| Crystal | Space group | System | Theory | Result |
|---|---|---|---|---|
| Ru₂ZnO₆ | P321, #150 | - | r²SCAN | bulk elastic modulus 226 GPa |
| MnK₂Br₄ | I4/mmm, #139 | on the lattice of Rb2MnBr4 | PBEsol+DMFT | largest paramagnetic-state d-shell local moment at long times 4.865 μB; largest instantaneous d-electron local moment 4.878 μB |